Calculated properties

Q: What does r2SCAN meta-GGA give for RhIr₂Sn₃ (Amm2, #38)?
A: The volume of the unit cell is 236.9 Å³ and the number of atoms in the cell is 12.

Q: What does DFT (PBEsol) give for HgZn₂SSe₂ (Cm, #8)?
A: The volume of the conventional unit cell is 277.4 Å³, the number of atoms in the cell is 12 and the volume per atom is 23.11 Å³.

Task: estimate the r2SCAN meta-GGA result for BeTe (P4₂/mnm, #136).
Answer: unit cell volume (8 atoms) 190.1 Å³

Task: estimate the r2SCAN meta-GGA result for Sc2Zr3N4 (P-3m1).
Answer: volume of the unit cell (9 atoms) 118.2 Å³

Q: What does DFT (PBE) give for MgSi3 (P-6m2)?
A: The cell volume V is 66.21 Å³ and the number of formula units Z is 1.

Task: estimate the DFT-LDA result for CuAu-ordered CuInS₂.
Answer: unit-cell volume 80.89 Å³, number of atoms in the cell 4 and volume per atom 20.22 Å³

Q: What does AM05 give for Ba2Hg3Ga (Pmm2)?
A: The cell volume is 164.1 Å³ and the number of atoms in the cell is 6.

Q: What does HSE06 hybrid DFT give for AgHgBi₂As₂ (Pm, #6)?
A: The unit cell volume (Z = 1) is 156.5 Å³ and the volume per atom is 26.08 Å³.

Task: estimate the r2SCAN meta-GGA result for Ca3Zn2Ge3 (Cmcm).
Answer: unit cell volume (32 atoms) 717.1 Å³

Q: What does r2SCAN meta-GGA give for HfNbO₄ (I4̄m2, #119)?
A: The unit-cell volume (12 atoms) is 165.0 Å³.

Task: estimate the r2SCAN meta-GGA result for BaCa₃Se₄ (Imma, #74).
Answer: unit-cell volume 933.0 Å³ and number of formula units Z 4

Q: What does HSEsol give for Tl₄SiS₄ (Cc, #9)?
A: The unit-cell volume is 982.1 Å³ and the number of atoms in the cell is 36.